r²SCAN with HSE06 band edges gives tungsten replacing antimony (W_Sb) in GaMg2SbN4 in Pmn2_1 (remark: further charges may be stable) a charge-state transition level (+/0) referenced to the VBM of 2.61 eV and a donor ionization energy (+/0) of 0.03 eV.